Calculated properties

r²SCAN+rVV10 run on Rb2H4TeO6 (C2/c) finished: in-plane electron effective mass = 0.59 mₑ, electron effective mass for density of states calculations = 0.55 mₑ, effective conduction band density of states (300 K) = 1e+19 cm^-3, energy offset of the second conduction band from the first = 1.41 eV, valence band DOS mass = 24 mₑ, effective density of states for holes at room temperature = 2.9e+21 cm^-3